First-principles data

When mobile electrons in magnesium titanium tin oxide Mg2TiSnO6 (R3) is calculated with r2SCAN + spin-orbit coupling, the Seebeck coefficient at 300 K (doping 1e+18 per cm³) is -666 μV/K, the Seebeck coefficient at 300 K (doping 1e+19 per cm³) is -468 μV/K, the Seebeck coefficient at 300 K (doping 1e+20 per cm³) is -274 μV/K and the Seebeck coefficient at 300 K (doping 1e+21 per cm³) is -110 μV/K.
When the lutetium copper silicide LuCuSi (P6_3/mmc) is calculated with r²SCAN, the interband ε2 (0.5 eV) is 7.1, the interband ε2 (0.75 eV) is 24, the interband ε2 (1 eV) is 58, the interband ε2 (1.25 eV) is 35, the interband ε2 (1.5 eV) is 22 and the interband ε2 (2 eV) is 19.
We ran r2SCAN+rVV10 on C14H14IN3O2 (P-1) and found that its electron mass (at 13° from [110]) is 1.9 m_e and its electron mass (at 17° from a) is 2.3 m_e.
We ran r²SCAN on Ga4In3P6As (R3m) (+3% biaxial strain in the (0001) plane, other dimensions held) and found that its calculated smallest direct gap is 0.754 eV.
We ran r2SCAN+rVV10 with HSE06 band edges on a TiC (100)/YN (100) stack (remark: this method failed a lab check: a barrier's change between two metals on one substrate) and found that its electron barrier is 0.531 eV and its hole barrier is 0.534 eV.
We ran r2SCAN + spin-orbit coupling on mobile electrons in bismuth scandium selenide Bi3ScSe6 (P2_1/m) (remark: The undoped crystal's own electrons and holes change the coefficient by 10 μV/K or more up to 10¹⁹ per cm³ at 600 K and up to 10¹⁹ at 900 K, and the second set's often at heavier doping and lower temperature too. Those values hang on the gap, and on giving electrons and holes the same relaxation time. r2SCAN usually makes a gap too narrow. HSE06 gives these bands a gap of 0.56 eV) and found that its Seebeck coefficient at 600 K (doping 1e+18 per cm³) is -222 μV/K, its Seebeck coefficient at 600 K (doping 1e+19 per cm³) is -342 μV/K, its Seebeck coefficient at 600 K (doping 1e+20 per cm³) is -174 μV/K and its Seebeck coefficient at 600 K (doping 1e+21 per cm³) is -10 μV/K.
We ran r²SCAN on PtCaTeO6 (P312) and found that its electron Frohlich coupling is 3.32, its electron polaron binding is 200 meV, its electron polaron mass is 5.4 m_e, its hole Frohlich coupling is 3.26, its hole polaron binding is 198 meV and its hole polaron mass is 5.5 m_e.
When the yttrium indium sulfide YInS3 (P2_1/m) is calculated with r2SCAN+rVV10 shifted to the HSE06 gap, the onset of direct absorption at 1 per μm is 3.25 eV, the calculated onset above band gap is 0.25 eV, the onset of direct absorption at 10 per μm is 3.68 eV, the direct absorption at 589 nm is 0.00 per μm and the efficiency of an ideal solar cell 0.5 μm thick by direct absorption is 2.4 %.